Computed values

Crystal & Space group & Case & Theory & Remark & Result \\
\hline
Dy$_2$CdTe$_4$ & Fd-3m & - & hybrid DFT (HSE06) & 4f levels left out & theoretical direct band gap 0.59 eV \\
RbBiMnCl$_6$ & P-31c & - & r2SCAN+U+rVV10 & - & site-resolved magnetic moment (Mn) 4.50 Bohr magnetons \\
Y2HfO5 & Cmcm & at 600 K & DFT (r2SCAN) & - & lattice contribution to the thermal conductivity along a within one grain of size 100 nm 4.2 W/(m·K); κ$_L$ along b in a single 100 nm grain 2.7 W/(m·K); phonon thermal conductivity in the c direction inside one 100 nm grain 3.9 W/(m·K) \\
NaIr(SO4)2 & C2/m & - & DFT (r2SCAN) & - & effective electron mass in the b direction 0.66 m0; m$_e$* (3° from [100]) 19 m0 \\
dilithium tungstate & R-3 & - & DFT (r2SCAN) & - & Li RMS displacement per axis at 0 K 0.083 Å; W RMS displacement per axis at 0 K 0.034 Å; O RMS displacement per axis at 0 K 0.063 Å \\
Zr$_2$FeGe$_2$ & P4/mbm & - & DFT (r2SCAN) & - & EFG tensor eigenvalue V$_{zz}$ for Zr -2.22 ×10²¹ V/m²; η of the EFG at Zr 0.76; absolute value of the nuclear quadrupole coupling constant of zirconium 9.43 MHz; highest zero-field quadrupole resonance frequency of the Zr nuclei 2.59 MHz; EFG tensor eigenvalue V$_{zz}$ for Fe -3.08 ×10²¹ V/m²; η of the EFG at Fe 0.00 \\
Cu$_3$Sc$_2$(SeO$_3$)$_6$ & P2$_1$/c & - & r2SCAN+U & - & mean atomic volume 14.3 Å^3/atom \\
NiAlON & P4/nmm & - & DFT (r2SCAN) & - & magnetization M 0.00 μB per atom \\